{"formula": "MgAu2Ga2", "sg": "#194", "xc": "r2SCAN", "E_hull [meV/atom]": 22, "crystal binding energy relative to isolated atoms [eV per atom]": 3.20, "density of states at the Fermi level [per eV per atom]": 0.37, "bare linear specific-heat coefficient γb [mJ/(mol K²)]": 4.35, "crystallographic density Dx [g/cm3]": 9.44, "energy of formation including the spin-orbit interaction [eV per atom]": -0.381}
{"formula": "RhSn2", "sg": "I4/mcm", "lab value": "RhSn2 (CoGe2 type): density = 9.39 g/cm³ (low-temperature form)", "xc": "r2SCAN", "E_hull [meV/atom]": 51, "crystal binding energy relative to isolated atoms [eV per atom]": 4.34, "density of states at the Fermi level [per eV per atom]": 0.39, "bare linear specific-heat coefficient γb [mJ/(mol K²)]": 2.76, "crystallographic density Dx [g/cm3]": 9.56, "energy of formation including the spin-orbit interaction [eV per atom]": -0.350}
{"formula": "RuAuZn2", "sg": "#123", "xc": "r2SCAN", "E_hull [meV/atom]": 67, "crystal binding energy relative to isolated atoms [eV per atom]": 3.27, "density of states at the Fermi level [per eV per atom]": 0.56, "bare linear specific-heat coefficient γb [mJ/(mol K²)]": 5.32, "crystallographic density Dx [g/cm3]": 12.36, "energy of formation including the spin-orbit interaction [eV per atom]": -0.113}
{"formula": "Rb2NaCu2F7", "sg": "#139", "xc": "r2SCAN", "E_hull [meV/atom]": 73, "crystal binding energy relative to isolated atoms [eV per atom]": 3.78, "density of states at the Fermi level [per eV per atom]": 0.15, "bare linear specific-heat coefficient γb [mJ/(mol K²)]": 4.3, "crystallographic density Dx [g/cm3]": 4.30}
{"formula": "Sc4Rh2PtGa", "sg": "R-3m", "xc": "r2SCAN", "E_hull [meV/atom]": 54, "crystal binding energy relative to isolated atoms [eV per atom]": 5.44, "density of states at the Fermi level [per eV per atom]": 0.47, "bare linear specific-heat coefficient γb [mJ/(mol K²)]": 8.80, "crystallographic density Dx [g/cm3]": 7.76, "energy of formation including the spin-orbit interaction [eV per atom]": -0.996}
{"formula": "LuCuSn", "sg": "#186", "xc": "r2SCAN", "E_hull [meV/atom]": 14, "crystal binding energy relative to isolated atoms [eV per atom]": 4.43, "density of states at the Fermi level [per eV per atom]": 0.12, "bare linear specific-heat coefficient γb [mJ/(mol K²)]": 0.87, "crystallographic density Dx [g/cm3]": 9.69, "energy of formation including the spin-orbit interaction [eV per atom]": -0.603}
{"formula": "Sc2Cr4Zn3C3", "sg": "#15", "xc": "r2SCAN", "E_hull [meV/atom]": 0.0, "crystal binding energy relative to isolated atoms [eV per atom]": 4.41, "density of states at the Fermi level [per eV per atom]": 0.36, "bare linear specific-heat coefficient γb [mJ/(mol K²)]": 10.1, "crystallographic density Dx [g/cm3]": 5.85}
{"formula": "Zr6RhIn", "sg": "#148", "xc": "r2SCAN", "E_hull [meV/atom]": 67, "crystal binding energy relative to isolated atoms [eV per atom]": 5.55, "density of states at the Fermi level [per eV per atom]": 1.06, "bare linear specific-heat coefficient γb [mJ/(mol K²)]": 20.00, "crystallographic density Dx [g/cm3]": 7.40}
{"formula": "LaMg6Zn2", "sg": "P4/mmm", "xc": "r2SCAN", "E_hull [meV/atom]": 4, "crystal binding energy relative to isolated atoms [eV per atom]": 2.07, "density of states at the Fermi level [per eV per atom]": 0.45, "bare linear specific-heat coefficient γb [mJ/(mol K²)]": 9.63, "crystallographic density Dx [g/cm3]": 3.38}
{"formula": "La6Co13Tl", "sg": "#140", "xc": "r2SCAN", "E_hull [meV/atom]": 15, "crystal binding energy relative to isolated atoms [eV per atom]": 4.44, "density of states at the Fermi level [per eV per atom]": 0.68, "bare linear specific-heat coefficient γb [mJ/(mol K²)]": 32.0, "crystallographic density Dx [g/cm3]": 7.86, "energy of formation including the spin-orbit interaction [eV per atom]": -0.091}
{"formula": "Ca5LaAu6", "sg": "#65", "xc": "r2SCAN", "E_hull [meV/atom]": 34, "crystal binding energy relative to isolated atoms [eV per atom]": 3.74, "density of states at the Fermi level [per eV per atom]": 0.65, "bare linear specific-heat coefficient γb [mJ/(mol K²)]": 18.2, "crystallographic density Dx [g/cm3]": 8.75, "energy of formation including the spin-orbit interaction [eV per atom]": -0.838}
{"formula": "Mn2NbGa", "sg": "#123", "xc": "r2SCAN", "E_hull [meV/atom]": 111, "crystal binding energy relative to isolated atoms [eV per atom]": 4.07, "density of states at the Fermi level [per eV per atom]": 0.61, "bare linear specific-heat coefficient γb [mJ/(mol K²)]": 5.80, "crystallographic density Dx [g/cm3]": 7.63}
{"formula": "CoPtCrO6", "sg": "#15", "xc": "r²SCAN+U", "E_hull [meV/atom]": 148, "density of states at the Fermi level [per eV per atom]": 0.21, "bare linear specific-heat coefficient γb [mJ/(mol K²)]": 4.41, "crystallographic density Dx [g/cm3]": 7.33, "energy of formation including the spin-orbit interaction [eV per atom]": -1.163}
{"formula": "Ni5GaSb", "sg": "#123", "xc": "r2SCAN", "E_hull [meV/atom]": 47, "crystal binding energy relative to isolated atoms [eV per atom]": 4.28, "density of states at the Fermi level [per eV per atom]": 0.34, "bare linear specific-heat coefficient γb [mJ/(mol K²)]": 5.67, "crystallographic density Dx [g/cm3]": 8.90, "energy of formation including the spin-orbit interaction [eV per atom]": -0.184}
{"formula": "Ti3Pd2Zn2", "sg": "#166", "xc": "r2SCAN", "E_hull [meV/atom]": 70, "crystal binding energy relative to isolated atoms [eV per atom]": 4.00, "density of states at the Fermi level [per eV per atom]": 0.58, "bare linear specific-heat coefficient γb [mJ/(mol K²)]": 9.52, "crystallographic density Dx [g/cm3]": 7.69}
{"formula": "Pd3Pt", "sg": "#65", "xc": "r2SCAN", "E_hull [meV/atom]": 0.0, "crystal binding energy relative to isolated atoms [eV per atom]": 4.52, "density of states at the Fermi level [per eV per atom]": 1.46, "bare linear specific-heat coefficient γb [mJ/(mol K²)]": 13.72, "crystallographic density Dx [g/cm3]": 14.21, "energy of formation including the spin-orbit interaction [eV per atom]": -0.030}
{"formula": "MgCu4Sb", "sg": "#216", "xc": "r2SCAN", "E_hull [meV/atom]": 122, "crystal binding energy relative to isolated atoms [eV per atom]": 3.35, "density of states at the Fermi level [per eV per atom]": 0.33, "bare linear specific-heat coefficient γb [mJ/(mol K²)]": 4.62, "crystallographic density Dx [g/cm3]": 7.58, "energy of formation including the spin-orbit interaction [eV per atom]": -0.044}
{"formula": "Y4Se3S", "sg": "Pm-3m", "xc": "r2SCAN", "E_hull [meV/atom]": 31, "crystal binding energy relative to isolated atoms [eV per atom]": 5.43, "density of states at the Fermi level [per eV per atom]": 0.49, "bare linear specific-heat coefficient γb [mJ/(mol K²)]": 9.20, "crystallographic density Dx [g/cm3]": 5.58}
{"formula": "TiMnRuGa", "sg": "#216", "xc": "r2SCAN", "E_hull [meV/atom]": 49, "crystal binding energy relative to isolated atoms [eV per atom]": 4.75, "density of states at the Fermi level [per eV per atom]": 0.45, "bare linear specific-heat coefficient γb [mJ/(mol K²)]": 4.24, "crystallographic density Dx [g/cm3]": 8.11}
{"formula": "TiNbP", "sg": "#62", "xc": "r2SCAN", "E_hull [meV/atom]": 0.0, "crystal binding energy relative to isolated atoms [eV per atom]": 5.93, "density of states at the Fermi level [per eV per atom]": 0.35, "bare linear specific-heat coefficient γb [mJ/(mol K²)]": 2.49, "crystallographic density Dx [g/cm3]": 6.34}
{"formula": "Ca3In", "sg": "P63/mmc", "xc": "r2SCAN", "E_hull [meV/atom]": 29, "crystal binding energy relative to isolated atoms [eV per atom]": 2.52, "density of states at the Fermi level [per eV per atom]": 0.31, "bare linear specific-heat coefficient γb [mJ/(mol K²)]": 2.96, "crystallographic density Dx [g/cm3]": 2.86}
{"formula": "Tl3InNp2S6", "sg": "#12", "xc": "r²SCAN+rVV10", "E_hull [meV/atom]": 45, "crystal binding energy relative to isolated atoms [eV per atom]": 4.36, "density of states at the Fermi level [per eV per atom]": 0.03, "bare linear specific-heat coefficient γb [mJ/(mol K²)]": 0.7, "crystallographic density Dx [g/cm3]": 7.36, "energy of formation including the spin-orbit interaction [eV per atom]": -1.101}
{"formula": "Sc2ZrAgN", "sg": "#123", "xc": "r2SCAN", "E_hull [meV/atom]": 41, "crystal binding energy relative to isolated atoms [eV per atom]": 5.23, "density of states at the Fermi level [per eV per atom]": 0.77, "bare linear specific-heat coefficient γb [mJ/(mol K²)]": 9.05, "crystallographic density Dx [g/cm3]": 5.80}
{"formula": "V2Mo5", "sg": "#12", "xc": "r2SCAN", "E_hull [meV/atom]": 2, "crystal binding energy relative to isolated atoms [eV per atom]": 5.47, "density of states at the Fermi level [per eV per atom]": 0.52, "bare linear specific-heat coefficient γb [mJ/(mol K²)]": 8.61, "crystallographic density Dx [g/cm3]": 9.26}
{"formula": "FeRh4AgGa2", "sg": "#123", "xc": "r2SCAN", "E_hull [meV/atom]": 65, "crystal binding energy relative to isolated atoms [eV per atom]": 4.76, "density of states at the Fermi level [per eV per atom]": 0.34, "bare linear specific-heat coefficient γb [mJ/(mol K²)]": 6.48, "crystallographic density Dx [g/cm3]": 10.62}
{"formula": "Hf5Al3", "sg": "P63/mcm", "xc": "r2SCAN", "E_hull [meV/atom]": 49, "crystal binding energy relative to isolated atoms [eV per atom]": 5.66, "density of states at the Fermi level [per eV per atom]": 0.80, "bare linear specific-heat coefficient γb [mJ/(mol K²)]": 15.04, "crystallographic density Dx [g/cm3]": 10.04, "energy of formation including the spin-orbit interaction [eV per atom]": -0.344}
{"formula": "Zr2FeCo", "sg": "#225", "xc": "r2SCAN", "E_hull [meV/atom]": 48, "crystal binding energy relative to isolated atoms [eV per atom]": 5.38, "density of states at the Fermi level [per eV per atom]": 0.49, "bare linear specific-heat coefficient γb [mJ/(mol K²)]": 4.56, "crystallographic density Dx [g/cm3]": 7.53}
{"formula": "Sr6Au3Zn", "sg": "#11", "xc": "r2SCAN", "E_hull [meV/atom]": 62, "crystal binding energy relative to isolated atoms [eV per atom]": 2.75, "density of states at the Fermi level [per eV per atom]": 0.66, "bare linear specific-heat coefficient γb [mJ/(mol K²)]": 15.5, "crystallographic density Dx [g/cm3]": 5.51, "energy of formation including the spin-orbit interaction [eV per atom]": -0.504}
{"formula": "La2Ir3CuSi4", "sg": "#115", "xc": "r2SCAN", "E_hull [meV/atom]": 65, "crystal binding energy relative to isolated atoms [eV per atom]": 6.11, "density of states at the Fermi level [per eV per atom]": 0.52, "bare linear specific-heat coefficient γb [mJ/(mol K²)]": 12.4, "crystallographic density Dx [g/cm3]": 9.70, "energy of formation including the spin-orbit interaction [eV per atom]": -0.929}
{"formula": "MgAl4", "sg": "#87", "xc": "r2SCAN", "E_hull [meV/atom]": 30, "crystal binding energy relative to isolated atoms [eV per atom]": 3.19, "density of states at the Fermi level [per eV per atom]": 0.36, "bare linear specific-heat coefficient γb [mJ/(mol K²)]": 4.30, "crystallographic density Dx [g/cm3]": 2.58}
{"formula": "Y3Zr2NbN6", "sg": "#12", "xc": "r2SCAN", "E_hull [meV/atom]": 40, "crystal binding energy relative to isolated atoms [eV per atom]": 6.74, "density of states at the Fermi level [per eV per atom]": 0.32, "bare linear specific-heat coefficient γb [mJ/(mol K²)]": 9.1, "crystallographic density Dx [g/cm3]": 6.73}
{"formula": "La3Rh7Pt2", "sg": "R-3m", "xc": "r2SCAN", "E_hull [meV/atom]": 23, "crystal binding energy relative to isolated atoms [eV per atom]": 5.77, "density of states at the Fermi level [per eV per atom]": 0.70, "bare linear specific-heat coefficient γb [mJ/(mol K²)]": 19.8, "crystallographic density Dx [g/cm3]": 11.52, "energy of formation including the spin-orbit interaction [eV per atom]": -0.660}